tetragonal Hf2GaSb3 in P-4m2, species: HF by r²SCAN → −ΔE_rxn for HF uptake 2.47 eV per molecule, relative mass taken up as HF in the first step 3.2 %